First-principles data

compound	symmetry	method	result
Cu2MnSe4	Imma, orthorhombic	r2SCAN	energy above the ground-state hull 50 meV/atom; cohesive energy 3.38 eV/atom; DOS at the Fermi level 0.48 per eV per atom; γ_bare 7.91 mJ/(mol K²); crystal density 5.98 g cm⁻³
MnPd3Cu2	P-3m1, trigonal	r2SCAN	energy above the ground-state hull 1 meV/atom; cohesive energy 4.18 eV/atom; DOS at the Fermi level 0.24 per eV per atom; γ_bare 3.36 mJ/(mol K²); crystal density 10.08 g cm⁻³
Pd4GaAs	Pnma, orthorhombic	r2SCAN	energy above the ground-state hull 8 meV/atom; cohesive energy 4.21 eV/atom; DOS at the Fermi level 0.22 per eV per atom; γ_bare 3.06 mJ/(mol K²); crystal density 10.39 g cm⁻³
Sc5Pt2Te2	Cmce, orthorhombic	r2SCAN	energy above the ground-state hull 0.0 meV/atom; cohesive energy 5.26 eV/atom; DOS at the Fermi level 0.61 per eV per atom; γ_bare 12.96 mJ/(mol K²); crystal density 7.14 g cm⁻³; formation energy with SOC -1.253 eV/atom